## CaSnTe2 (210) surface in P4/mmm
r2SCAN+rVV10 results
specific surface energy: 0.50 J/m2

## YScS3 (100) surface in Pnma, top layer 2 S, then Y
r2SCAN meta-GGA results
specific surface energy: 0.84 J/m2

## CdSnP2 chalcopyrite (211) surface
r2SCAN meta-GGA results
specific surface energy: 0.73 J/m2

## Zr2WOs3 in R-3m, (02-21) surface
r2SCAN meta-GGA results
specific surface energy: 2.88 J/m2

## TlBi15O8F32 (1-11) surface in P1
r2SCAN+rVV10 results
specific surface energy: 0.49 J/m2

## La3Cu3BiSb3 (0001) surface in R3m
r2SCAN meta-GGA results
remark: perhaps lowered by a distortion
specific surface energy: 0.51 J/m2

## MgSb2S4 (210) surface in Pbam
r2SCAN+rVV10 results
specific surface energy: 0.24 J/m2

## CsGaSCl2 (110) surface in Immm
r2SCAN meta-GGA results
specific surface energy: 0.07 J/m2

## Cs2RbBiTe3 in P213, (201) surface
r2SCAN+rVV10 results
specific surface energy: 0.26 J/m2

## FeTe2 in Pa-3, (110) surface
r2SCAN meta-GGA results
specific surface energy: 0.44 J/m2

## K3As (10-10) surface in P6_3/mmc, top layer half a plane of K, then K2As
r2SCAN+rVV10 results
specific surface energy: 0.28 J/m2

## Zr2ZnSi (010) surface in Amm2, 5.7-Å-thick slab
DFT (PBEsol) results
specific surface energy: 2.31 J/m2

## TiMoC2 (10-14) surface in R-3m
r2SCAN meta-GGA results
specific surface energy: 1.43 J/m2

## Ba2LaPaO6 (111) surface in Fm-3m
r2SCAN meta-GGA results
remark: perhaps lowered by a distortion
specific surface energy: 0.81 J/m2

## TaNb4Fe4Si4 (100) surface in I4/m
r2SCAN meta-GGA results
specific surface energy: 2.47 J/m2

## C6H5N3 (110) surface in Pna2_1
r2SCAN meta-GGA results
specific surface energy: 0.07 J/m2

## La3GaO6 in Cmc21, (110) surface, ending in O over La, O and Ga
r2SCAN meta-GGA results
specific surface energy: 0.87 J/m2

## AgP15 (1-10) surface in P-1, top layer AgP3, then 2 P
r2SCAN+rVV10 results
specific surface energy: 0.24 J/m2

## YGe4 (0001) surface in P-3m1
r2SCAN meta-GGA results
specific surface energy: 0.51 J/m2

## CaLaSe2 (001) surface in I4_1/amd, 14.8-Å-thick slab
DFT (PBEsol) results
specific surface energy: 0.51 J/m2

## A15 Mo3Pt in Pm-3n, (321) surface
r2SCAN meta-GGA results
specific surface energy: 2.89 J/m2

## BaGaGe (10-10) surface in P6_3/mmc, top layer 0.5 Ba (out of 2 Ba), then Ga (out of GaGe), Ge (out of GaGe), 1.5 Ba (out of 2 Ba) and GaGe
r2SCAN meta-GGA results
specific surface energy: 0.78 J/m2

## In4SbS8 (100) surface in Cm
DFT (PBEsol) results
remark: perhaps lowered by a distortion
specific surface energy: 0.12 J/m2

## Ge4Si5O18 (001) surface in C2
r2SCAN meta-GGA results
specific surface energy: 0.63 J/m2

## Sc3Zr (11-20) surface in P-6m2, 6.5-Å-thick slab
DFT (PBEsol) results
specific surface energy: 1.42 J/m2

## C15 ErAl2 (100) surface, top layer half a plane of Er, then 2 Al
r2SCAN meta-GGA results
specific surface energy: 1.54 J/m2

## Nb2Rh5 (131) surface in Cmmm
r2SCAN meta-GGA results
specific surface energy: 2.67 J/m2

## RbThS2 (10-14) surface in R-3m
r2SCAN meta-GGA results
specific surface energy: 0.42 J/m2

## Sc3CuGa2 (11-21) surface in P-3m1
r2SCAN meta-GGA results
remark: perhaps lowered by a distortion
specific surface energy: 1.42 J/m2

## K2Zn3SiAs4 (123) surface in Ibam
r2SCAN meta-GGA results
specific surface energy: 0.37 J/m2

## Ca2Pt2Ag (001) surface in Immm
r2SCAN meta-GGA results
specific surface energy: 0.97 J/m2

## InS (0001) surface in P6_3/mmc
r2SCAN+rVV10 results
specific surface energy: 0.13 J/m2